Zr2NbRu3 [Cmmm, No. 65] was studied in DFT (r2SCAN), where its size of the Nb NMR quadrupolar coupling CQ equals 5.65 MHz and its position of the highest-frequency peak in the niobium NQR spectrum equals 0.936 MHz.
Within DFT (r2SCAN), ZnGa2Sn [Cmcm, No. 63] is found to have a size of the Ga NMR quadrupolar coupling CQ of 12.4 MHz, a position of the highest-frequency peak in the gallium NQR spectrum of 6.35 MHz, a principal EFG component Vzz at the Sn site of 1.00 ×10²¹ V/m² and a Sn-site field-gradient asymmetry parameter of 0.08.
ScGeSi [Cmcm] was studied in DFT (r2SCAN), where its size of the Ge NMR quadrupolar coupling CQ equals 51.7 MHz, its position of the highest-frequency peak in the germanium NQR spectrum equals 8.61 MHz, its principal EFG component Vzz at the Si site equals 3.00 ×10²¹ V/m² and its Si-site field-gradient asymmetry parameter equals 0.84.
SrNi4SbAs2 [P4/mmm, No. 123] was studied in DFT (r2SCAN), where its size of the Ni NMR quadrupolar coupling CQ equals 5.87 MHz, its position of the highest-frequency peak in the nickel NQR spectrum equals 3.28 MHz, its principal EFG component Vzz at the Sb site equals 2.39 ×10²¹ V/m², its Sb-site field-gradient asymmetry parameter equals 0.00, its size of the Sb NMR quadrupolar coupling CQ equals 31.4 MHz and its position of the highest-frequency peak in the antimony NQR spectrum equals 9.42 MHz.
Mg3CuAg2In3 [P-62m, No. 189] was studied in DFT (r2SCAN), where its size of the Cu NMR quadrupolar coupling CQ equals 10.5 MHz, its position of the highest-frequency peak in the copper NQR spectrum equals 5.25 MHz, its principal EFG component Vzz at the Ag site equals 6.58 ×10²¹ V/m², its Ag-site field-gradient asymmetry parameter equals 0.00, its principal EFG component Vzz at the In site equals 6.68 ×10²¹ V/m² and its In-site field-gradient asymmetry parameter equals 0.07.
In3Sb [P63/mmc, No. 194] was studied in r2SCAN+rVV10, where its size of the Sb NMR quadrupolar coupling CQ equals 87.0 MHz and its position of the highest-frequency peak in the antimony NQR spectrum equals 26.1 MHz.
Within DFT (r2SCAN), ZrCuSi2 [P4/nmm, No. 129] is found to have a size of the Cu NMR quadrupolar coupling CQ of 3.62 MHz and a position of the highest-frequency peak in the copper NQR spectrum of 1.81 MHz.
Within DFT (r2SCAN), Ca2Zn(BO3)2 [C2/m, No. 12] is found to have a size of the Zn NMR quadrupolar coupling CQ of 14.6 MHz, a position of the highest-frequency peak in the zinc NQR spectrum of 4.17 MHz, a principal EFG component Vzz at the B site of 2.70 ×10²¹ V/m², a B-site field-gradient asymmetry parameter of 0.11, a size of the B NMR quadrupolar coupling CQ of 2.65 MHz and a position of the highest-frequency peak in the boron NQR spectrum of 1.33 MHz.
Within DFT (r2SCAN), NiGa2Al6 [P-62m, No. 189] is found to have a size of the Ga NMR quadrupolar coupling CQ of 23.3 MHz and a position of the highest-frequency peak in the gallium NQR spectrum of 11.6 MHz.
Ag2ZnIn [P4mm] was studied in DFT (r2SCAN), where its size of the In NMR quadrupolar coupling CQ equals 165 MHz and its position of the highest-frequency peak in the indium NQR spectrum equals 27.5 MHz.
InCrTe2 [P-3m1, No. 164] was studied in r2SCAN+rVV10, where its size of the Cr NMR quadrupolar coupling CQ equals 3.92 MHz, its position of the highest-frequency peak in the chromium NQR spectrum equals 1.96 MHz, its principal EFG component Vzz at the Te site equals 9.83 ×10²¹ V/m² and its Te-site field-gradient asymmetry parameter equals 0.00.
Within DFT (r2SCAN), Sc2ZrRu [Imm2, No. 44] is found to have a size of the Ru NMR quadrupolar coupling CQ of 128 MHz and a position of the highest-frequency peak in the ruthenium NQR spectrum of 35.4 MHz.
Within r2SCAN+rVV10, BiI3 [P-31m, No. 162] is found to have a size of the I NMR quadrupolar coupling CQ of 710 MHz and a position of the highest-frequency peak in the iodine NQR spectrum of 213 MHz.
Ca2LaZn4Si4 [Immm, No. 71] was studied in DFT (r2SCAN), where its size of the La NMR quadrupolar coupling CQ equals 14.0 MHz and its position of the highest-frequency peak in the lanthanum NQR spectrum equals 2.79 MHz.
Within r2SCAN+U, Ca2CuTeO6 [P21/c, No. 14] is found to have a size of the Cu NMR quadrupolar coupling CQ of 121 MHz, a position of the highest-frequency peak in the copper NQR spectrum of 60.5 MHz, a principal EFG component Vzz at the Te site of 7.82 ×10²¹ V/m² and a Te-site field-gradient asymmetry parameter of 0.16.
KMnAs [P4/nmm, No. 129] was studied in r2SCAN+rVV10, where its size of the Mn NMR quadrupolar coupling CQ equals 17.5 MHz, its position of the highest-frequency peak in the manganese NQR spectrum equals 5.25 MHz, its principal EFG component Vzz at the As site equals 0.016 ×10²¹ V/m², its As-site field-gradient asymmetry parameter equals 0.00, its size of the As NMR quadrupolar coupling CQ equals 0.119 MHz and its position of the highest-frequency peak in the arsenic NQR spectrum equals 0.059 MHz.
Within r2SCAN+rVV10, C18H14F4N2O2 [P-1, No. 2] is found to have a size of the N NMR quadrupolar coupling CQ of 3.89 MHz and a position of the highest-frequency peak in the nitrogen NQR spectrum of 3.11 MHz.
Within r2SCAN+rVV10, RbSrCdBr5 [C2/c, No. 15] is found to have a size of the Sr NMR quadrupolar coupling CQ of 40.9 MHz, a position of the highest-frequency peak in the strontium NQR spectrum of 6.81 MHz, a principal EFG component Vzz at the Cd site of -3.59 ×10²¹ V/m² and a Cd-site field-gradient asymmetry parameter of 0.76.
MgGa2TeO6 [C2/c] was studied in DFT (r2SCAN), where its size of the Ga NMR quadrupolar coupling CQ equals 19.4 MHz, its position of the highest-frequency peak in the gallium NQR spectrum equals 10.4 MHz, its principal EFG component Vzz at the Te site equals -33.3 ×10²¹ V/m² and its Te-site field-gradient asymmetry parameter equals 0.57.
CrNiAs [Pnma, No. 62] was studied in DFT (r2SCAN), where its size of the Ni NMR quadrupolar coupling CQ equals 2.98 MHz, its position of the highest-frequency peak in the nickel NQR spectrum equals 1.57 MHz, its principal EFG component Vzz at the As site equals 2.16 ×10²¹ V/m², its As-site field-gradient asymmetry parameter equals 0.51, its size of the As NMR quadrupolar coupling CQ equals 16.2 MHz and its position of the highest-frequency peak in the arsenic NQR spectrum equals 8.45 MHz.
K2Sr2USe6 [C2/m, No. 12] was studied in r2SCAN+rVV10, where its size of the Sr NMR quadrupolar coupling CQ equals 18.1 MHz, its position of the highest-frequency peak in the strontium NQR spectrum equals 3.02 MHz, its principal EFG component Vzz at the U site equals -1.46 ×10²¹ V/m² and its U-site field-gradient asymmetry parameter equals 0.44.
Within r2SCAN+rVV10, Na3Bi2ScTe6 [C2/m, No. 12] is found to have a size of the Sc NMR quadrupolar coupling CQ of 0.476 MHz and a position of the highest-frequency peak in the scandium NQR spectrum of 0.097 MHz.
Sc2Ga2Al3 [C2/m, No. 12] was studied in DFT (r2SCAN), where its size of the Ga NMR quadrupolar coupling CQ equals 16.2 MHz and its position of the highest-frequency peak in the gallium NQR spectrum equals 8.11 MHz.
Within DFT (r2SCAN), MoMnCo6 [Pmm2, No. 25] is found to have a size of the Mn NMR quadrupolar coupling CQ of 11.7 MHz and a position of the highest-frequency peak in the manganese NQR spectrum of 3.41 MHz.